When triclinic Rb(O₂)₄F₆ (P1̄) is calculated with r²SCAN+rVV10, the convex hull distance ΔE_hull is 22 meV atom⁻¹, the E_coh is 2.41 eV/atom and the mass density is 2.56 g cm⁻³. We ran r²SCAN+rVV10 and r²SCAN on tetragonal MgInGaSe₄ (I4̄) (remark: signs depend on the cell's orientation) and found that its piezoelectric matrix element e14 (stress-charge form) is -0.20 C/m², its piezoelectric matrix element e15 (stress-charge form) is 0.04 C/m², its piezoelectric matrix element e31 (stress-charge form) is 0.03 C/m² and its piezoelectric matrix element e36 (stress-charge form) is -0.22 C/m². We ran r²SCAN on trigonal Rb₃Ca₂HgF₉ (P3̄m1) and found that its energy offset between the first and second valence bands is 0.00 eV. When Cr(110) deposited on MgAl₂O₄(110) is calculated with r²SCAN+rVV10, the minimum atom–atom distance between film and substrate is 1.97 Å and the interfacial dipole is 1.25 eV.